We ran PBE+U on Ba2FeIn2O6 in C2/m, #12 and found that its volume of the conventional unit cell is 364.3 Å³ and its number of formula units Z is 2.
We ran MEAM (force field) on β-cobalt metal and found that its cell volume (4 atoms) is 44.28 Å³.